Crystal & Symmetry & Theory & Width of hyperbolic range [eV] & Mean interband ε2 from 800 to 2500 nm \\
\hline
Zr2TeSe2 & Immm & r2SCAN+rVV10 & 0.34 & 6.4 \\
La6RuRh & R-3 & r2SCAN & 0.00 & 38 \\
NbNi12Sn3 & P4/mmm, No. 123 & r2SCAN & 0.00 & 62 \\
Sr4Mg3Al5 & P6_3/mmc, No. 194 & r2SCAN & 0.00 & 44 \\
MgWNi6 & P4/mmm, No. 123 & r2SCAN & 0.00 & 50 \\
TiPdAg & I4mm, No. 107 & r2SCAN & 0.00 & 25 \\
YRhIrGe2 & P4/nmm & r2SCAN & 0.00 & 32 \\
CH5S & Cc, No. 9 & r2SCAN+rVV10 & 2.71 & 0.01 \\
BaCa2Mg2 & P4/mbm, No. 127 & r2SCAN & 0.00 & 33 \\
YRh2Ge & P6_3/mmc, No. 194 & r2SCAN & 0.00 & 50 \\
Sc2Rh5P2 & P4/mmm, No. 123 & r2SCAN & 0.00 & 42 \\
La2Pd4Ga3Al & P-4m2, No. 115 & r2SCAN & 0.00 & 40 \\
Y5Ir2Ag2 & Cmce, No. 64 & r2SCAN & 0.00 & 36 \\
YPt2Si2 & P4/nmm, No. 129 & r2SCAN & 0.00 & 22 \\
Zr2Co2Ga & Immm, No. 71 & r2SCAN & 0.00 & 39 \\
ScInSn2 & P4/mmm, No. 123 & r2SCAN & 0.00 & 50 \\